## Mg2NbN3 in C2/c
HSE06 results
total spin moment: 0.00 μB/formula unit

## NaLaHf2S6 in C2/m
r²SCAN results
magnetic moment per formula unit: 0.00 μB

## Al4O11Y4 in P1, #1
r²SCAN results
net magnetic moment per formula unit: 0.00 μB

## IrTa in Pmma, #51
r²SCAN results
magnetic moment per formula unit: 0.00 μB

## half-Heusler BiCePt
MS1 results
remark: other calculations of this phase find no net moment
total spin moment per formula unit: 0.99 μB

## Rb2MnCoF6 in P4/mmm
PBE+U results
remark: another spin order may be lower
magnetic moment: 2.0 μB per formula unit

## Al6Au2Co5 in I4/mmm, #139
r²SCAN results
magnetic moment per formula unit: 1.05 μB

## O4VW in Pc, #7
revPBE results
magnetic moment: 1.03 μB/formula unit